Computed values

Q: What does r2SCAN give for Zr4Zn2O (P4/mmm)?
A: The logarithmic mean energy of the phonons that couple in r2SCAN is 12.8 meV, the London penetration depth without defects in r2SCAN is 72 nm, the coherence length without defects in r2SCAN is 749 nm, the product of λ and the phonons' mean square energy in r2SCAN is 160 meV² and the depairing current density without defects is 2.62 MA/cm².

Task: estimate the r2SCAN result for a (010) slab of YTi2N3 (yttrium titanium nitride) (Immm, orthorhombic) (remark: on (010), next to N and Y).
Answer: barrier to splitting adsorbed H2 in r2SCAN 0.43 eV, barrier to splitting gaseous H2 in r2SCAN 0.339 eV, energy of H2's fragments side by side in r2SCAN -0.04 eV and transition-state energy for splitting H2 in r2SCAN 0.34 eV

Q: What does r2SCAN give for the (10-10) surface of Th2Ni11Zn6 (R-3m) (no spin)?
A: The surface energy is 1.68 J/m2.

Q: What does r2SCAN+rVV10 give for BaBiAs2 (barium bismuth arsenide) (C2/m, monoclinic)?
A: The quadrupole coupling size (Bi) is 412 MHz, the highest NQR line (Bi) is 66.8 MHz, the field gradient Vzz (As) is -27.8 ×10²¹ V/m², the field gradient's asymmetry (As) is 0.43, the quadrupole coupling size (As) is 209 MHz and the highest NQR line (As) is 108 MHz.